When F₈TiZn₂ [C2/m] (T = 300 K) is calculated with r2SCAN, the frequency at 50% cumulative lattice thermal conductivity for 100 nm grains is 66 1/cm and the frequency at 90% cumulative lattice thermal conductivity for 100 nm grains is 286 1/cm.

We ran r2SCAN on Nd2Fe2Si2C [C2/m] and found that its C44 is 81.5 GPa, its C55 is 47.3 GPa, its C66 is 68.5 GPa, its C15 is 2.6 GPa, its C25 is 0.3 GPa and its C35 is -36.1 GPa.

We ran r2SCAN on FeNi₄Y [Cmmm] and found that its V/N is 13.6 Å3/atom.

When MgCdTe2 [I-42d] is calculated with r2SCAN+rVV10, the electron DOS mass mde is 0.16 m_0, the effective DOS Nc (T = 300 K) is 1.6e+18 cm^-3, the splitting between the lowest and second-lowest conduction bands is 0.81 eV, the effective mass of a hole (m*h) is 0.77 m_0, the m*_DOS,h is 2.2 m_0 and the valence-band effective DOS at 300 K is 7.9e+19 cm^-3.